Simulation summary

Task: estimate the DFT-HSE06 result for NiP₃O₉ (No. 2).
Answer: calculated minimum direct band gap 1.57 eV

Q: What does DFT-r2SCAN give for the (101) surface of Ba3Lu2O7 (I4/mmm) (ending in half a plane of Ba over O)?
A: The surface energy is 0.81 J/m^2.

Task: estimate the MACE-MPA-0 (machine-learned potential) result for AlCd₃Pd₄ (No. 139).
Answer: elastic stiffness coefficient c44 60.53 GPa, Hill-averaged Poisson ratio 0.363, isotropic aggregate VP 3.984 km/s, polycrystalline shear wave velocity 1.845 km/s and θD^el 241.4 K

Q: What does r²SCAN+rVV10 give for a Rh₂P (111)/As₂Te₃ (100) junction?
A: The shortest distance across the interface is 2.50 Å and the interfacial dipole is 0.167 eV.